{"formula": "TaSb3O10", "sg": "P1, triclinic", "xc": "r²SCAN", "unit cell volume [Å³]": 163.5, "number of formula units Z": 1, "volume per atom [Å³]": 11.68}
{"formula": "NbRbSe2", "sg": "R3m, rhombohedral", "xc": "r²SCAN+rVV10", "volume of the conventional unit cell (hexagonal axes) [Å³]": 284.9, "number of atoms in the cell": 12}
{"formula": "rock salt vanadium monoxide", "xc": "MACE-MPA-0 (machine-learned potential)", "conventional cell volume [Å³]": 88.30, "number of formula units Z": 4}
{"formula": "HfGe", "sg": "Fm-3m, cubic", "xc": "GGA-PBEsol", "conventional cell volume [Å³]": 154.4, "number of formula units Z": 4}
{"formula": "CaTe (calcium telluride)", "sg": "R-3m, rhombohedral", "xc": "LDA", "unit cell volume (hexagonal axes) [Å³]": 467.9, "number of formula units Z": 6, "volume per atom [Å³]": 38.99}
{"formula": "KMnCl3", "sg": "P4/mbm", "xc": "PET-OMat-S (machine-learned potential)", "remark": "not the ground state", "unit cell volume (Z = 2) [Å³]": 254.2, "volume per atom [Å³]": 25.42}
{"formula": "SnZn2AuSr", "sg": "Imm2, orthorhombic", "xc": "N12", "cell volume V (Z = 2) [Å³]": 220.3}
{"formula": "TiHfSr2O6", "sg": "Amm2, orthorhombic", "xc": "GGA-PBEsol", "unit-cell volume [Å³]": 257.7, "number of formula units Z": 2, "volume per atom [Å³]": 12.88}
{"formula": "Y6Zn5In", "sg": "Immm", "xc": "r²SCAN", "cell volume V [Å³]": 560.4, "number of atoms in the cell": 24}
{"formula": "Zr4Mg5", "sg": "I4/mmm, tetragonal", "xc": "HSE", "unit-cell volume (18 atoms) [Å³]": 409.8, "volume per atom [Å³]": 22.77}
{"formula": "tetragonal perovskite barium titanium oxide", "xc": "r²SCAN", "conventional cell volume [Å³]": 64.90, "number of formula units Z": 1}
{"formula": "ordered Si0.5Ge0.5", "sg": "Pmma, orthorhombic", "xc": "GFN1-xTB (tight binding)", "unit cell volume (4 atoms) [Å³]": 92.42}
{"formula": "Zr3Te", "sg": "I-4, tetragonal", "xc": "GGA-PBEsol", "unit cell volume (Z = 8) [Å³]": 709.1}
{"formula": "Bi2Sr4O", "sg": "I4/mmm, tetragonal", "xc": "r²SCAN", "conventional cell volume (Z = 2) [Å³]": 444.1}
{"formula": "Mg2MnGa3", "sg": "R-3m", "xc": "SevenNet-l3i5 (machine-learned potential)", "unit cell volume (hexagonal axes, 18 atoms) [Å³]": 300.9}
{"formula": "GaAgSc", "sg": "Cmcm, orthorhombic", "xc": "PET-OMat-S (machine-learned potential)", "volume of the conventional unit cell (Z = 4) [Å³]": 225.3}
{"formula": "Sc3As2Se", "sg": "P-3m1", "xc": "vdW-DF-cx", "cell volume [Å³]": 120.8, "number of atoms in the cell": 6}
{"formula": "Tl2S (thallous sulfide)", "sg": "R3, rhombohedral", "xc": "AM05", "volume of the conventional unit cell (hexagonal axes) [Å³]": 2429, "number of atoms in the cell": 81, "volume per atom [Å³]": 29.99}
{"formula": "Al6Ga2Ru", "sg": "P-62m, hexagonal", "xc": "r²SCAN", "unit cell volume [Å³]": 142.1, "number of formula units Z": 1}
{"formula": "InTl2Br3", "sg": "Cmcm, orthorhombic", "xc": "r²SCAN+rVV10", "unit cell volume [Å³]": 776.6, "number of atoms in the cell": 24}
{"formula": "CuAu-ordered AlGaAs2", "sg": "P-4m2, tetragonal", "xc": "HSE06+D3", "cell volume [Å³]": 88.36, "number of formula units Z": 1}
{"formula": "Sn3O4F4", "sg": "P21/c, monoclinic", "xc": "r²SCAN+rVV10", "unit cell volume [Å³]": 275.7, "number of formula units Z": 2}
{"formula": "Cu2Al2O5", "sg": "P-1", "xc": "r²SCAN", "volume of the conventional unit cell (Z = 2) [Å³]": 176.8}
{"formula": "RhLaSi3", "sg": "I4mm, tetragonal", "xc": "GGA-PBEsol", "unit cell volume [Å³]": 176.0, "number of formula units Z": 2}
{"formula": "CdRb2GeSe4", "sg": "Fddd, orthorhombic", "xc": "r²SCAN", "volume of the unit cell (64 atoms) [Å³]": 3248}
{"formula": "Li2NiMnO4", "sg": "P2/m", "xc": "r²SCAN+U", "unit cell volume (8 atoms) [Å³]": 68.80, "volume per atom [Å³]": 8.600}
{"formula": "W5Ta7", "sg": "Cmmm, orthorhombic", "xc": "r²SCAN", "unit cell volume [Å³]": 408.5, "number of formula units Z": 2, "volume per atom [Å³]": 17.02}
{"formula": "SnCsBrI2 perovskite", "sg": "P4/mmm, tetragonal", "xc": "PET-OMAD-S (machine-learned potential)", "unit cell volume (Z = 1) [Å³]": 215.9}
{"formula": "LaAl5Sr4", "sg": "P4/mmm, tetragonal", "xc": "r²SCAN", "cell volume [Å³]": 302.2, "number of formula units Z": 1, "volume per atom [Å³]": 30.22}
{"formula": "ZrNbN2", "sg": "P-6", "xc": "GGA-PBEsol", "unit cell volume (Z = 3) [Å³]": 143.2}
{"formula": "MgWPd6", "sg": "P4/mmm", "xc": "r²SCAN", "unit cell volume [Å³]": 119.4, "number of formula units Z": 1, "volume per atom [Å³]": 14.92}
{"formula": "CuPSe", "sg": "Pnma, orthorhombic", "xc": "PET-MAD-S 1.6 (machine-learned potential)", "cell volume V (12 atoms) [Å³]": 232.4}